Simulation summary

Within r²SCAN, sodium metasilicate in Cmc2_1 is found to have a C11 of 131 GPa, a C12 of 52.4 GPa, a C13 of 32.8 GPa, a C22 of 113 GPa, a C23 of 40.0 GPa and a C33 of 127 GPa.

Within HSE06, Cu3 Mn4 O12 Sr1 in Im-3 is found to have a calculated Eg of 1.21 eV.